Simulation summary

| compound | space group | case | functional | binding energy of one added B atom [eV] | volume that one added B atom takes up [Å³] | change of the cell's net moment with one B atom added [μB] |
|---|---|---|---|---|---|---|
| Sc8C3N | R-3m | interstitial B | DFT (r2SCAN) | -0.08 | 6.7 | 0.00 |